DFT results

Q: What does PET-OMat-S (machine-learned potential) give for SrCa2Ga2As4 (strontium calcium gallium arsenide) (C2/m)?
A: The bulk modulus B0 is 33 GPa.

Q: What does rVV10 give for a neutral I vacancy (site 2 of 2) in NbCl2I2 (Immm) (40-atom cell, from the pure elements)?
A: The defect formation energy is 2.29 eV.

Q: What does G0W0 from r2SCAN give for inverse spinel NiFe2O4 (Imma) (on the r2SCAN+U structure)?
A: The computed Eg is 1.89 eV.

Q: What does DFT-r2SCAN give for intermetallic PdAu5Sn8 (I-4)?
A: The mean Bader basin volume V_Bader of Pd is 21.1 Å^3, the mean Bader basin volume V_Bader of Au is 25.1 Å^3 and the mean Bader basin volume V_Bader of Sn is 21.9 Å^3.

Q: What does DFT-r2SCAN give for intermetallic CaPdSn4 (P2_1/m)?
A: The electric field gradient Vzz at Ca is -0.72 ×10²¹ V/m², the EFG asymmetry (Ca) is 0.74, the magnitude of the Ca quadrupole coupling constant is 0.713 MHz, the highest ν_NQR(Ca) is 0.144 MHz, the electric field gradient Vzz at Pd is 1.04 ×10²¹ V/m² and the EFG asymmetry (Pd) is 0.27.

Q: What does DFT-r2SCAN give for Y2MgZn3 (P-3m1)?
A: The bulk modulus B0 is 64 GPa.

Task: estimate the r2SCAN shifted to the HSE06 gap result for kesterite-type Ag2ZnGeSe4.
Answer: ordinary index no at 589 nm (E ⊥ c) 3.16 and index of refraction for c-polarized light (589 nm) 3.06

Task: estimate the r2SCAN+rVV10 result for intermetallic NaBaBi (P-62m).
Answer: stiffness coefficient c11 45.4 GPa, stiffness coefficient c12 13.4 GPa, stiffness coefficient c13 17.3 GPa, stiffness coefficient c33 57.1 GPa and stiffness coefficient c44 23.8 GPa

Task: estimate the r2SCAN+rVV10 result for CrSbTe3 (Pnma).
Answer: minimum Cr–Te interatomic distance 2.71 angstrom and minimum Sb–Te interatomic distance 2.88 angstrom

Task: estimate the DFT-r2SCAN result for a neutral S vacancy defect in Sr2P2S6 (P2_1/c) (Wyckoff 4e, x = 0.36, y = 0.5, z = 0.26, sulfur-rich growth conditions).
Answer: defect formation energy 1.47 eV

Q: What does DFT-r2SCAN give for Na2Fe2OSe2 (I4/mmm) (at a temperature of 300 K)?
A: The frequency at 50% cumulative lattice thermal conductivity is 66 cm⁻¹ and the frequency at 90% cumulative lattice thermal conductivity is 149 cm⁻¹.

Q: What does r2SCAN+rVV10 give for SrSmInSeS3 (Pnma)?
A: The bulk modulus B0 is 67 GPa.

Q: What does DFT-HSE06 give for intermetallic TiRh4 (I4/mmm) (remark: without LO-TO splitting)?
A: The highest-frequency Γ mode without LO–TO splitting is 258 cm⁻¹.

Task: estimate the DFT-r2SCAN result for intermetallic Mg5GaSn6 (Cmmm).
Answer: plasma frequency 7.64 eV, r.m.s. Fermi speed 11.7 ×10⁵ m/s, bulk resistivity × electron mean free path 10.5 ×10⁻¹⁶ Ω m², smallest intraband plasma frequency 6.08 eV, maximum plasma frequency 8.36 eV and electrical resistivity times electron mean free path (ρ·λ) for transport along the best axis 9.09 ×10⁻¹⁶ Ω m²

Q: What does OFR2 give for Mg2Zn3O5 (magnesium zinc oxide) (I-4m2)?
A: The mh* (harmonic average over directions) is 0.923 m₀.

Task: estimate the r2SCAN+U result for Rb2USCl5 (I4mm).
Answer: U-projected spin moment magnitude from a calculation with spin-orbit coupling 1.04 μB

Q: What does r2SCAN with HSE06 band edges give for a Sb-on-La antisite in LaSbO4 (P2_1/c) (remark: further charges may be stable)?
A: The luminescence band width at 300 K for capture of an electron by the defect with charge +2 is 0.70 eV.

Q: What does DFT-r2SCAN give for Na4TlIn3O8 (R-3m) (at 600 K)?
A: The lattice contribution to the thermal conductivity along a within one grain of size 100 nm is 2.9 W/m-K, the lattice contribution to the thermal conductivity along b within one grain of size 100 nm is 2.9 W/m-K and the κL ∥ c (within one 100 nm grain) is 1.4 W/m-K.

Task: estimate the r2SCAN with HSE06 band edges result for Si(110) covered by C49-TiSi2, with segregated Au (remark: this method failed its lab check).
Answer: electron injection barrier 0.71 eV and hole injection barrier 0.41 eV

Q: What does DFT-PBEsol give for Sc2ZnN (scandium zinc nitride) (P6_3/mmc)?
A: The bulk modulus B0 is 103 GPa.

Q: What does DFT-r2SCAN give for Ni4B3 (nickel boride) (C2/c)?
A: The DOS at EF is 0.39 per eV per atom.

Task: estimate the DFT-HSE06 result for Gd2H2ICl3 (P3m1).
Answer: computed min. direct gap 4.06 eV and computed Eg (with SOC) 3.60 eV

Task: estimate the PET-OMat-S (machine-learned potential) result for SnPbSi4CGe5 (R3).
Answer: bulk modulus B0 65 GPa

Q: What does DFT-r2SCAN give for Ca3AlN3 (calcium aluminum nitride) (P2_1/c) (at a temperature of 600 K)?
A: The κL along a is 2.1 W/m-K, the LTC along the b-axis is 2.0 W/m-K and the phonon thermal conductivity parallel to c is 2.1 W/m-K.

Q: What does PET-OMat-S (machine-learned potential) give for intermetallic TaAu4 (I4/m)?
A: The lowest zone-center optical phonon frequency (negative if imaginary) is 65.44 cm⁻¹.

Task: estimate the DFT-r2SCAN result for CoPd2 (Immm).
Answer: saturation magnetization 0.77 T and P(EF) -59 %

Task: estimate the r2SCAN+U result for Ni5MnO4(BO3)2 (Pmc2_1).
Answer: n(Ni 3d) per atom summed over filled states 8.2, band center ε_3d − EF of occupied Ni states -3.40 eV, n(Mn 3d) per atom summed over filled states 4.9, band center ε_3d − EF of occupied Mn states -4.59 eV, n(B 2p) per atom summed over filled states 1.0 and band center ε_2p − EF of occupied B states -6.15 eV

Q: What does TPSS give for GeSi2C2Sn (P3m1)?
A: The density of states within about 0.2 eV of the Fermi energy is 0.142 states/eV per atom.

Q: What does DFT-r2SCAN give for BiTeO4 (C2) (at 300 K)?
A: The lattice contribution to the thermal conductivity along a within one grain of size 100 nm is 1.3 W/m-K, the lattice contribution to the thermal conductivity along b within one grain of size 100 nm is 0.78 W/m-K and the κL ∥ c (within one 100 nm grain) is 0.98 W/m-K.

Q: What does DFT-r2SCAN give for CoNiSi4 (cobalt nickel silicide) (P4/mmm)?
A: The αV/3 at 1000 K is 9.9 ppm/°C and the αV/3 at 1300 K is 10.0 ppm/°C.

Q: What does r2SCAN+rVV10 give for Sr3In2As4 (strontium indium arsenide) (C2/m)?
A: The enthalpy of formation is -1.01 eV atom⁻¹.

Task: estimate the r2SCAN+U result for K2NaPuF8 (I4/mmm).
Answer: Pu local moment 2.78 μB